Computed values

Ag3CuSr2Te4 (C222, orthorhombic) by r2SCAN0 (remark: doubtful: it includes the strain energy of another functional's geometry) => ΔH_mix relative to SrAg2Te2 (I4/mmm) and SrCu2Te2 (I4/mmm) 15.50 meV per atom